Computed values

Q: What does hybrid DFT (HSE06) give for Ba on C's site in 4H-SiC in P63mc (site 2b at 1/3 2/3 0.44) (remark: further charges may be stable)?
A: The acceptor level (0/-) above E<sub>v</sub> is 2.36 eV, the acceptor level (0/-) below E<sub>c</sub> is 0.79 eV, the double acceptor level (-/2-) above E<sub>v</sub> is 2.64 eV and the double acceptor level (-/2-) below E<sub>c</sub> is 0.50 eV.